{"compound": "D022 NbPd₃", "method": "r²SCAN", "median phonon energy weighted by contribution to the resistivity at 77 K [meV]": 17}
{"compound": "HfZrC₂", "space_group": "P4/mmm, No. 123", "method": "r²SCAN", "median phonon energy weighted by contribution to the resistivity at 77 K [meV]": 18}